DFT results

- As2K2S6Sn (P-3): DFT (PBEsol) unit cell volume (Z = 1) 278.2 Å³
- LiMnNi2O4 (P2/c): r2SCAN+U unit cell volume (16 atoms) 144.3 Å³
- ISSc (R-3m): rev-vdW-DF2 conventional cell volume (hexagonal axes) 491.8 Å³, number of formula units Z 6, volume per atom 27.32 Å³
- ordered CdS0.75Se0.25 (Cm): PET-OMat-S (machine-learned potential) cell volume V 433.2 Å³, number of atoms in the cell 16
- CdSe (P42/mnm): DFT (PBEsol) cell volume 236.9 Å³, number of formula units Z 4
- ordered PbS0.25Se0.25Te0.5 (Pmm2): PET-OMAD-S (machine-learned potential) volume of the conventional unit cell (8 atoms) 242.1 Å³
- BrFPb (P4/nmm): vdW-DF-cx conventional cell volume 131.0 Å³, number of formula units Z 2
- AlN (P-6m2): rVV10 volume of the unit cell (Z = 2) 51.65 Å³
- KBe2CN3 (Cmcm): r2SCAN+rVV10 unit cell volume (28 atoms) 374.9 Å³
- PbSiC2 (Pna21): DFT (r2SCAN) cell volume 220.2 Å³, number of atoms in the cell 16
- CdMg4SSe4 (Imm2): DFT (r2SCAN) volume of the conventional unit cell 519.2 Å³, number of formula units Z 2
- Ga2Ni (P-3m1): MACE-MPA-0 (machine-learned potential) volume of the conventional unit cell (Z = 1) 44.34 Å³
- Be4CrO5 (P4_2/mmc): PBE+U unit cell volume (Z = 2) 158.2 Å³, volume per atom 7.910 Å³
- AlLuPd (P-62m): DFT (r2SCAN) unit cell volume (9 atoms) 170.1 Å³
- CuS (P4_2/mmc): r2SCAN+D4 conventional cell volume 70.40 Å³, number of formula units Z 2
- Ge2LuNi2 (I4/mmm): DFT (PBE) volume of the unit cell 158.7 Å³, number of atoms in the cell 10